Calculated properties

According to LDA, rhombohedral SnCdTe<sub>2</sub> [R-3m] has a unit cell volume (hexagonal axes, Z = 3) of 336.3 Å³.
According to r2SCAN, K3Au4Te4 [P-6m2] has a unit cell volume of 378.2 Å³, a number of atoms in the cell of 11 and a volume per atom of 34.38 Å³.
According to r2SCAN, orthorhombic Li<sub>6</sub>Ni<sub>2</sub>N<sub>3</sub> [Amm2] has a unit cell volume (Z = 2) of 246.2 Å³.
According to PET-OMAD-S (machine-learned potential), monoclinic AgAlPbS<sub>4</sub> [C2] has a unit cell volume (Z = 6) of 980.6 Å³.
According to r2SCAN, orthorhombic PaCo<sub>5</sub>P<sub>2</sub> [Immm] has a unit cell volume (Z = 2) of 196.6 Å³.
According to r2SCAN, orthorhombic Ba<sub>2</sub>CdHfO<sub>5</sub> [Pnma] has a unit cell volume (36 atoms) of 602.6 Å³.
According to r²SCAN+rVV10, orthorhombic CaCdSiSe<sub>4</sub> [Ama2] has a unit cell volume (28 atoms) of 712.0 Å³.
According to r2SCAN, CaC2N2S2 [C2/c] has a unit cell volume (28 atoms) of 484.9 Å³.
According to rev-vdW-DF2, trigonal V<sub>2</sub>Re<sub>2</sub>Se<sub>5</sub>Te<sub>3</sub> [P3m1] has a unit cell volume of 261.1 Å³ and a number of formula units Z of 1.
According to r2SCAN, rhombohedral InSbO<sub>3</sub> [R3m] has a unit cell volume (hexagonal axes) of 236.7 Å³ and a number of formula units Z of 3.
According to PBE+D3(BJ), monoclinic ZrSnS<sub>2</sub>Se<sub>2</sub> [Pm] has a unit cell volume (Z = 1) of 143.4 Å³.
At the PET-OMat-S (machine-learned potential) level, rhombohedral TaMo<sub>2</sub>Ni [R-3m] shows a unit cell volume (hexagonal axes, Z = 3) of 186.1 Å³ and a volume per atom of 15.51 Å³.
At the r2SCAN level, InTa3O9 [P-1] shows a unit cell volume of 314.6 Å³, a number of formula units Z of 2 and a volume per atom of 12.10 Å³.
At the ωB97X level, tetragonal Na<sub>2</sub>O [P4<sub>2</sub>/mnm] shows a unit cell volume (Z = 2) of 100.1 Å³.
At the r²SCAN+U level, Fe3CrV4O16 [P2/m] shows a unit cell volume (Z = 1) of 283.9 Å³.
According to optB88-vdW, Cl [I4/mmm] has a unit cell volume of 45.68 Å³, a number of atoms in the cell of 2 and a volume per atom of 22.84 Å³.
According to r²SCAN+rVV10, LaBiOSe2 [P4/nmm] has a unit cell volume (10 atoms) of 248.8 Å³ and a volume per atom of 24.88 Å³.
At the EAM (force field) level, trigonal FeNi<sub>5</sub> [P-3m1] shows a unit cell volume of 64.74 Å³ and a number of atoms in the cell of 6.
At the SevenNet-l3i5+D3(BJ) (machine-learned potential) level, monoclinic Sn<sub>3</sub>Ge<sub>3</sub>N<sub>8</sub> [Pm] shows a unit cell volume of 204.6 Å³ and a number of atoms in the cell of 14.
At the rev-vdW-DF2 level, rhombohedral CrSiTe<sub>3</sub> [R-3] shows a unit cell volume (hexagonal axes) of 820.5 Å³, a number of atoms in the cell of 30 and a volume per atom of 27.35 Å³.
According to r2SCAN, hexagonal CaPt<sub>5</sub> [P6/mmm] has a unit cell volume (6 atoms) of 108.8 Å³.
At the r²SCAN+rVV10 level, orthorhombic AgGa<sub>4</sub>P<sub>3</sub>Se<sub>2</sub> [Cmc2<sub>1</sub>] shows a unit cell volume (40 atoms) of 869.2 Å³ and a volume per atom of 21.73 Å³.
According to PBE, trigonal Mg<sub>3</sub>CdZn<sub>4</sub>Se<sub>8</sub> [P3m1] has a unit cell volume of 409.5 Å³ and a number of formula units Z of 1.
According to r2SCAN, monoclinic Y<sub>3</sub>Au<sub>3</sub>Ga<sub>8</sub> [C2/m] has a unit cell volume (28 atoms) of 531.4 Å³.
According to r2SCAN, tetragonal Nb<sub>3</sub>Ni<sub>2</sub> [I4/mmm] has a unit cell volume (10 atoms) of 150.9 Å³ and a volume per atom of 15.09 Å³.
At the PBEsol level, tetragonal Ru<sub>2</sub>PtAl<sub>3</sub> [P4/mmm] shows a unit cell volume (6 atoms) of 80.77 Å³ and a volume per atom of 13.46 Å³.
At the PET-OMat-S+D3(BJ) (machine-learned potential) level, K₄H₄TeSSe₂ [Cm] shows a unit cell volume of 605.8 Å³ and a number of atoms in the cell of 24.
According to PBEsol, tetragonal LaIrPdSb<sub>2</sub> [P4/nmm] has a unit cell volume of 218.5 Å³ and a number of formula units Z of 2.
According to MACE-MPA-0 (machine-learned potential), NiPtAu8 [P4/m] has a unit cell volume (Z = 1) of 170.6 Å³ and a volume per atom of 17.06 Å³.
According to PBEsol, monoclinic Sn<sub>3</sub>SiO<sub>8</sub> [P2] has a unit cell volume of 129.8 Å³ and a number of formula units Z of 1.
At the PBEsol level, monoclinic InTe [C2/m] shows a unit cell volume of 243.7 Å³ and a number of atoms in the cell of 8.
At the r2SCAN level, tetragonal MgRhPd<sub>6</sub> [P4/mmm] shows a unit cell volume of 119.6 Å³, a number of formula units Z of 1 and a volume per atom of 14.95 Å³.